r2SCAN+rVV10 run on BaCdPoO in P63mc finished: electron density of states mass = 0.15 m_e, effective density of conduction states at 300 K = 1.4e+18 per cm³, distance to the next conduction band = 0.67 eV, hole mass = 0.70 m_e, hole density of states mass = 1.6 m_e, effective density of valence states at 300 K = 4.9e+19 per cm³
r2SCAN+rVV10 run on orthorhombic CuLa2ScTe5 in Cmc2_1 finished: electron density of states mass = 0.56 m_e, effective density of conduction states at 300 K = 1e+19 per cm³, distance to the next conduction band = 0.36 eV, hole mass = 0.47 m_e, hole density of states mass = 0.52 m_e, effective density of valence states at 300 K = 9.4e+18 per cm³
r2SCAN run on orthorhombic BeF4H5LiN2 in Pna2_1 finished: electron density of states mass = 1.8 m_e, effective density of conduction states at 300 K = 5.9e+19 per cm³, distance to the next conduction band = 0.06 eV, hole mass = 6.5 m_e, hole density of states mass = 14 m_e, effective density of valence states at 300 K = 1.2e+21 per cm³
r2SCAN+U run on tetragonal CrO8PaSi2 in I-4m2 finished: electron density of states mass = 9.4 m_e, effective density of conduction states at 300 K = 7.2e+20 per cm³, distance to the next conduction band of its spin = 0.38 eV, hole mass = 3.3 m_e, hole density of states mass = 6.1 m_e, effective density of valence states at 300 K = 3.8e+20 per cm³